Calculated properties

Ti3AlC2 (P63/mmc), (10-10) surface by r2SCAN+rVV10 → surface energy 2.40 J/m2
CrNi₂Rh (P4/mmm, #123) by r2SCAN + SOC → orbital moments (spins along c, Ni) 0.045 μB, orbital moments (spins along a, Ni) 0.041 μB
TaCoB (P2₁/m, #11) by r2SCAN meta-GGA → magnetic moment 0.00 μB/atom
CsTcHBr₆ (P1̄, #2) by r2SCAN+rVV10 → electron effective mass 12.00 m_e